compound, space group, system, method, remark, result
Pt12Si5, I4/m, -, r2SCAN meta-GGA, -, ΔE_f -0.58 eV/atom
Ba3GeO4, Pmn2_1, -, r2SCAN meta-GGA, -, ΔE_f -2.46 eV/atom
ErNiGa(001) surface, Pnma, "top layer Er, then Ni", r2SCAN meta-GGA, -, work function 3.16 eV
amorphous Si84B16 oxynitride with 59% N, -, -, r2SCAN+rVV10, a learned potential made the glass, longitudinal sound velocity v_l 8.88 km/s; transverse sound velocity v_t 5.11 km/s
La3YSc4O12, Pm, electrons, r2SCAN with spin–orbit coupling, -, absolute Seebeck coefficient S(T = 300 K) at doping level N = 1e+18 cm⁻³ -566 μV K⁻¹; absolute Seebeck coefficient S(T = 300 K) at doping level N = 1e+19 cm⁻³ -370 μV K⁻¹; absolute Seebeck coefficient S(T = 300 K) at doping level N = 1e+20 cm⁻³ -186 μV K⁻¹; absolute Seebeck coefficient S(T = 300 K) at doping level N = 1e+21 cm⁻³ -69 μV K⁻¹
Ca2ZnAl3, Cm, -, r2SCAN meta-GGA, -, Fermi-level density of states 0.37 per eV per atom
MoSTe/MoTeS vdW heterojunction, -, -, r2SCAN+rVV10 with HSE06 band edges, "unreliable, as it has next to no gap", CBM of MoSTe relative to MoTeS 1.13 eV
In4BAs4Sb, R3m, -, MACE-MPA-0 (machine-learned potential), -, polycrystalline shear modulus in the Voigt-Reuss-Hill approximation 19.12 GPa; VRH-averaged elastic modulus E 51.47 GPa; single-crystal elastic constant C11 81.30 GPa; single-crystal elastic constant C12 44.61 GPa; single-crystal elastic constant C13 35.90 GPa; single-crystal elastic constant C33 106.6 GPa
Bi4SeS2, R-3m, -, r2SCAN+rVV10, -, volume per atom 29.1 Å³ per atom
K3Nd2TmSe6, C2/m, -, r2SCAN+rVV10, 4f levels left out, energy above the hull (EAH) 6 meV per atom; ρ_calc 4.91 g/cm³
AuInZrS3, Cmcm, -, r2SCAN meta-GGA, -, occupation n_5d per Au atom 9.6; occupied Au 5d band center relative to the valence band maximum -4.11 eV; occupation n_5s per In atom 1.4; occupied In 5s band center relative to the valence band maximum -4.38 eV; occupation n_5p per In atom 1.4; occupation n_4d per Zr atom 2.6
NaGaHfCl6, P-31c, -, r2SCAN+rVV10, -, V_zz(Cl) 6.85 ×10²¹ V/m²; quadrupole asymmetry parameter for chlorine 0.45; unsigned quadrupole coupling constant (QCC) of Cl 13.5 MHz; highest-frequency Cl NQR line 6.99 MHz
YNi3Al2, P6/mmm, -, r2SCAN meta-GGA, -, Fermi-level density of states 0.46 per eV per atom
olivine-type NaErGeO4, -, -, r2SCAN meta-GGA, -, electron density-of-states effective mass 0.43 m_e; effective density of states in the conduction band at 300 K 7.2e+18 cm⁻³; energy separation between the two lowest conduction bands 1.21 eV; hole mass 3.4 m_e; DOS effective mass m*_DOS (holes) 6.8 m_e; 300 K effective density of valence-band states N_V 4.4e+20 cm⁻³
ClO2 (chlorine dioxide), Pbca, -, r2SCAN+rVV10, -, calculated direct gap E_g^dir 0.96 eV
ZnAlON, Pmc21, N vacancy, HSE06 hybrid DFT, further charges may be stable, trap level E_t − E_v (3+/+) 0.56 eV; trap depth E_c − E_t (3+/+) 2.88 eV; trap level E_t − E_v (+/0) 3.36 eV; donor ionization energy (+/0) 0.09 eV
MgZrIrRh, F-43m, -, GGA-PBEsol, -, K_0 179 GPa
Sr2Cu5Al5, Amm2, -, r2SCAN meta-GGA, -, "plasma frequency ω_p 3.28 eV; √⟨v_F²⟩ 4.76 ×10⁵ m/s; ρ_0 × λ 23.5 ×10⁻¹⁶ Ω m²; ω_p,min 3.16 eV; maximum Drude plasma frequency 3.47 eV; resistivity × MFP along the best axis 21.8 ×10⁻¹⁶ Ω m²"
Na4Pt3O8, R-3m, -, r2SCAN meta-GGA, -, m_h (∥ ab) 7.8 m_e; hole effective mass along c 3.4 m_e
LiV3Co4Sb4, I-42m, -, r2SCAN with spin–orbit coupling, -, valence-band spin splitting 5 meV; valence-band spin-splitting strength α_v 0.09 eV Å; conduction-electron spin splitting 0.00 meV
CsNb6I11, P6_322, -, r2SCAN+rVV10, -, energy above the hull (EAH) 0.0 meV per atom; crystal binding energy relative to isolated atoms 3.91 eV/atom; ρ_calc 5.48 g/cm³; ΔH_f (incl. SOC) -0.708 eV/atom
GaAl2Te3, C2/m, -, r2SCAN+rVV10, -, DOS effective mass m*_DOS (holes) 2.1 m_e; 300 K effective density of valence-band states N_V 7.9e+19 cm⁻³; energy separation ΔE to the next valence band 0.11 eV
FeAuBrCl3, P1, -, HSE06 hybrid DFT, -, largest unsigned sphere-projected magnetic moment among iron sites 3.88 Bohr magnetons; largest unsigned sphere-projected magnetic moment among chlorine sites 0.16 Bohr magnetons; largest unsigned sphere-projected magnetic moment among bromine sites 0.11 Bohr magnetons
Sr3NbFe2O9, P-3m1, "neutral missing Sr atom (site 1 of 2), 45-atom cell, from the pure elements", r2SCAN meta-GGA, -, formation energy E_f 7.36 eV